InAlN2 (Pmc21), In 3d level, reference: indium, in space group 139 | DFT-r2SCAN | BE relative to the VBM 442.98 eV | shift in binding energy -0.92 eV | initial-state contribution to the core-level shift -2.17 eV | core-hole screening contribution to the binding energy shift 1.25 eV
In4As3P (P-43m), P 2p3/2 level | DFT-HSE06 | BE relative to the VBM 127.91 eV